DFT results

Within r²SCAN, CaAg7Ga5 (space group Imm2) is found to have an energy width ΔE of the hyperbolic window of 0.00 eV and a ⟨ε2^inter⟩ (800–2500 nm) of 66.
SrMg5 (space group P6/mmm) was studied in PET-OMat-S (machine-learned potential), where its min. optical phonon freq. at Γ (imag. as negative) equals 41.87 1/cm.